Compound & Symmetry & Functional & Result \\
\hline
HfZrPd$_{2}$ intermetallic & #123 & r2SCAN & bulk resistivity times mean free path along the axis where the product is largest 6.83 ×10⁻¹⁶ Ω m² \\
CuAg2 & I4/mmm & r2SCAN & bulk resistivity times mean free path along the axis where the product is largest 9.17 ×10⁻¹⁶ Ω m² \\
La2Pt6SnSi & Pmmn & r2SCAN & bulk resistivity times mean free path along the axis where the product is largest 21.8 ×10⁻¹⁶ Ω m² \\
BaNiSi$_{3}$ (barium nickel silicide) & #63 & r2SCAN & bulk resistivity times mean free path along the axis where the product is largest 33.5 ×10⁻¹⁶ Ω m² \\
Ti6Pt5Zn & C2/m & r2SCAN & bulk resistivity times mean free path along the axis where the product is largest 20.1 ×10⁻¹⁶ Ω m² \\
Sr$_{3}$Ga$_{2}$ intermetallic & #15 & r2SCAN & bulk resistivity times mean free path along the axis where the product is largest 37.6 ×10⁻¹⁶ Ω m² \\
RhCu intermetallic & #166 & r2SCAN & bulk resistivity times mean free path along the axis where the product is largest 6.17 ×10⁻¹⁶ Ω m²; spin polarization of the current 6 % \\
La$_{2}$YNi intermetallic & #62 & r2SCAN & bulk resistivity times mean free path along the axis where the product is largest 29.9 ×10⁻¹⁶ Ω m²; spin polarization of the current 5 % \\